DFT results

ZrTi2Ge in No. 82 / r2SCAN / total spin moment per formula unit 0.00 μB
L12 FePd3 in No. 221 / HSE06 / net moment per formula unit 4.56 μB
Fe3Ni12Al in No. 123 / r2SCAN / magnetic moment 16.94 μB/formula unit
ScOI in Pmmn / r2SCAN+rVV10 / magnetic moment 0.00 μB per formula unit
ZrCuAl in No. 74 / optB88-vdW (remark: doubtful: a missing or small moment may come from starting with too little spin, or none) / magnetic moment 0.00 μB/formula unit
Ga2GeTe2 in R3m / HSE06+D3 / total magnetic moment 0.00 μB per formula unit
Rb2LiRhBr6 in No. 164 / r2SCAN+rVV10 / total spin moment 0.00 μB/formula unit
CaTa2O4 in No. 57 / HSE06 / total magnetic moment 0.00 μB per formula unit
La2CoZrO6 in Fm-3m / HSE06 (remark: not the ground state) / net magnetic moment 3.0 μB/formula unit
FePt2 in No. 164 / PBE (remark: another spin order may be lower) / total spin moment 3.70 μB/formula unit
NbSb in No. 63 / r2SCAN+rVV10 / net moment per formula unit 0.00 μB
PrNi2B2C in No. 139 / r2SCAN (remark: 4f moments left out) / total magnetic moment 0.00 μB/formula unit
LaMnRuAs2 in No. 119 / r2SCAN / total magnetic moment per formula unit 0.00 μB
Ca2FeN2 in No. 12 / HSE06 (remark: not the ground state) / magnetic moment 3.0 μB/formula unit
Mn17Fe12 in No. 217 / r2SCAN / magnetic moment 5.97 μB/formula unit
GeV2O4F2 in Pnma / r2SCAN+U / net magnetic moment 0.00 μB/formula unit
CeIn3 in Pm-3m / revPBE (remark: in its own antiferromagnetic order) / magnetic moment 0.00 μB/formula unit
Sr2RuTaO6 in No. 123 / r2SCAN (remark: the magnetic order is undecided) / total magnetic moment 1.08 μB/formula unit
CdSnCu2O4 in No. 5 / r2SCAN+D3(BJ) (remark: another spin order may be lower) / magnetic moment 1.00 μB per formula unit
MnFeCoSn in No. 47 / PBEsol+SOC (remark: another spin order may be lower) / total spin moment 5.94 μB per formula unit
MnGa2SiO6 in No. 187 / MS2 (remark: another spin order may be lower) / net moment per formula unit 4.67 μB
BiMnO3 in R3m / PBEsol / magnetic moment 4.00 μB per formula unit
Ga2ZrO5 in Pbam / r2SCAN / net magnetic moment 0.00 μB/formula unit
V4SiSb2 in No. 140 / r2SCAN / total spin moment per formula unit 0.00 μB
Ba2CuTeO6 in No. 12 / r2SCAN (remark: in its own antiferromagnetic order) / magnetic moment 0.00 μB per formula unit
MgVH6 in R-3m / r2SCAN (remark: another spin order may be lower) / total spin moment 1.37 μB/formula unit
CoB2 in No. 62 / r2SCAN / magnetic moment per formula unit 0.00 μB
Na2BeC4 in P42/nmc / PBEsol / total spin moment 0.00 μB/formula unit
Mn2Cd5Ga in Pbam / BLYP (remark: another spin order may be lower) / total spin moment per formula unit 6.72 μB
PbBi2Se4 in R-3m / HSE06+D3 / magnetic moment 0.00 μB/formula unit
CoAlCrBSe6 in No. 143 / r2SCAN+rVV10 (remark: the magnetic order is undecided) / net magnetic moment 2.95 μB/formula unit
RaBaPt2Si2 in P21 / r2SCAN / magnetic moment 0.00 μB/formula unit